With PBE, we obtain for GdZnGa [P-6m2] a cell volume of 62.58 Å³, a number of formula units Z of 1 and a volume per atom of 20.86 Å³. With MACE-MPA-0 (machine-learned potential), we obtain for BaSrHf2O6 [Pmm2] a cell volume of 145.2 Å³ and a number of formula units Z of 1. Calculations on Cu5Si [C2/m] with r2SCAN yield a cell volume of 139.0 Å³ and a number of atoms in the cell of 12. With HSE06, we obtain for Ca2HFCl2 [P-4m2] a cell volume of 103.1 Å³ and a number of formula units Z of 1. Calculations on pyrochlore Bi2Sn2O7 [Fd-3m] with r2SCAN yield a cell volume of 1199 Å³, a number of formula units Z of 8 and a volume per atom of 13.63 Å³. With r2SCAN, we obtain for orthorhombic PtSi [Pnma] a cell volume of 120.6 Å³, a number of atoms in the cell of 8 and a volume per atom of 15.08 Å³. Calculations on Ti7InN2 [Fm-3m] with r2SCAN yield a cell volume of 581.0 Å³, a number of atoms in the cell of 40 and a volume per atom of 14.53 Å³. With SevenNet-0 (machine-learned potential), we obtain for Ga2NAs [R3m] a cell volume (hexagonal axes, 12 atoms) of 215.3 Å³.